First-principles data

formula & symmetry & theory & B$_{0}$ [GPa] \\
\hline
Zr2MoSi2 & C2/m & PBEsol & 162 \\